- La2SbSe (R-3m): DFT-PBEsol conventional cell volume (hexagonal axes, Z = 3) 364.8 Å³
- MnZn₃O₄ (#215): r²SCAN+rVV10 volume of the conventional unit cell 96.16 Å³, number of formula units Z 1, volume per atom 12.02 Å³
- Ti₃CN₂ (#15): MACE-MPA-0 (machine-learned potential) unit cell volume (Z = 4) 232.3 Å³
- CsRbNpF₆ (#163): DFT-r2SCAN volume of the conventional unit cell 447.7 Å³, number of atoms in the cell 18
- tetragonal SiS₂: DFT-r2SCAN volume of the unit cell 267.4 Å³, number of formula units Z 4, volume per atom 22.28 Å³
- Th3P4-type Zr₃N₄: PET-OMat-S (machine-learned potential) cell volume (28 atoms) 312.4 Å³
- omega-Ta (#191): DFT-PBEsol unit cell volume (3 atoms) 54.10 Å³
- PrFeSi (#129): SevenNet-0 (machine-learned potential) (remark: doubtful: it relaxed to a cell whose proportions differ from the given one's by over 8%) unit cell volume (Z = 2) 118.3 Å³
- CsPbInBr₅Cl (#1): MACE-MPA-0 (machine-learned potential) unit cell volume 395.9 Å³, number of atoms in the cell 9
- Tb(CN2)F (Cmcm): DFT-r2SCAN cell volume (20 atoms) 236.2 Å³
- TaTe2 (P-6m2): rVV10 unit cell volume (Z = 4) 335.8 Å³
- Mg₂WO₅ (#63): DFT-r2SCAN unit cell volume (32 atoms) 383.0 Å³, volume per atom 11.97 Å³